Computed values

formula; symmetry; case; theory; lattice thermal conductivity within one 100 nm grain (a) [W/(m K)]; lattice thermal conductivity within one 100 nm grain (b) [W/(m K)]; lattice thermal conductivity within one 100 nm grain (c) [W/(m K)]
MnCrTi(PO4)3; R3c; at 600 K; r²SCAN+U; 1.9; 1.9; 1.7
La2MgSiO6; R-3; at 600 K; r2SCAN; 2.8; 2.8; 3.1
CrPTeS₃; C2/m; 600 K; r²SCAN+rVV10; 2.5; 2.0; 0.44
Hf2Se3S; Pmn21; at 300 K; r²SCAN+rVV10; 6.1; 5.3; 0.75
KNa2GaO3; Pnma; at 300 K; r2SCAN; 1.4; 2.0; 1.2
Al₂Rb₂Sb₂O₇; P3̄m1; 600 K; r2SCAN; 1.7; 1.7; 0.82
Be₂(BO₃)(OH)·H₂O; P1; 300 K; r²SCAN+rVV10; 9.6; 8.5; 4.3
Nb₃TiO₆; R3̄; 300 K; r²SCAN+U; 5.5; 5.5; 6.7
Cr₃Ag₂SbS₈; R3̄m; 300 K; r2SCAN; 2.9; 2.9; 2.5
MoLuO₄Cl; P1̄; 300 K; r2SCAN; 2.0; 2.2; 2.0
Al₂SrSe₂S₂; Cccm; 300 K; r²SCAN+rVV10; 3.0; 1.7; 1.3
Bi₂NdO₄Cl; P4/mmm; 300 K; r2SCAN; 6.2; 6.2; 0.86
Ir₂SrP₂; P3₂21; 300 K; r2SCAN; 3.0; 3.0; 5.5
Ca2CuRh3O8; Cm; at 600 K; r2SCAN; 3.6; 4.2; 2.9
Fe₆O₇F₅; C2; 600 K; r²SCAN+U; 2.5; 3.3; 2.1
AlAgSiO₄; I4̄; 600 K; r2SCAN; 2.0; 2.0; 1.9